First-principles data

According to DFT (PBEsol), MgTi2Sn [P4/mmm] has a cell volume V (4 atoms) of 72.63 Å³ and a volume per atom of 18.16 Å³.
At the r²SCAN+rVV10 level, Ag2MgSe4Si [I-4] shows a volume of the conventional unit cell (16 atoms) of 396.0 Å³ and a volume per atom of 24.75 Å³.
According to SevenNet-0 (machine-learned potential), Nb2O8VW [Pmmm] (remark: doubtful: it relaxed to a cell whose proportions differ from the given one's by over 8%) has a unit cell volume of 146.0 Å³ and a number of formula units Z of 1.
According to r2SCAN meta-GGA, B13Be2Y [C2/m] has a cell volume (Z = 4) of 510.7 Å³ and a volume per atom of 7.980 Å³.
At the r²SCAN+rVV10 level, Cl5NbOTl2 [I4mm] shows a cell volume (Z = 2) of 455.2 Å³ and a volume per atom of 25.29 Å³.
At the r2SCAN meta-GGA level, AsO4V [Pbcn] shows a cell volume (Z = 4) of 307.7 Å³.
At the r2SCAN meta-GGA level, Y6SnS5 [C2/m] shows a cell volume V of 544.1 Å³ and a number of atoms in the cell of 24.
According to r2SCAN meta-GGA, Au3HfNaTe4 [P-43m] has a unit cell volume of 279.0 Å³ and a number of formula units Z of 1.
At the SevenNet-0 (machine-learned potential) level, BaO (barium monoxide) [P4/nmm] shows a unit cell volume (4 atoms) of 89.25 Å³.
According to MACE-MPA-0 (machine-learned potential), Si4Ti3W [Pm] has a unit cell volume of 115.4 Å³ and a number of atoms in the cell of 8.
According to MS-PBEl, Al3As2InP2 [Amm2] has a unit cell volume of 372.7 Å³, a number of atoms in the cell of 16 and a volume per atom of 23.29 Å³.
According to DFT (PBEsol), AuGeSr [P-6m2] has a conventional cell volume (3 atoms) of 72.50 Å³ and a volume per atom of 24.17 Å³.
At the r2SCAN meta-GGA level, AsK2S3 [C2/m] shows a unit-cell volume (Z = 4) of 742.3 Å³.
At the r2SCAN meta-GGA level, Nb4Ir3Rh [Pmmm] shows a volume of the unit cell (8 atoms) of 126.3 Å³.
According to r2SCAN meta-GGA, CoFeNi3 [Cm] has a volume of the unit cell (Z = 2) of 108.0 Å³ and a volume per atom of 10.80 Å³.
At the r²SCAN+rVV10 level, Sb4Sc5Te [Immm] shows a conventional cell volume of 502.8 Å³, a number of formula units Z of 2 and a volume per atom of 25.14 Å³.